{"formula": "Gd5TiCo2", "sg": "I4/mcm", "xc": "DFT (PBE)", "total magnetic moment per formula unit [μB]": 25.01}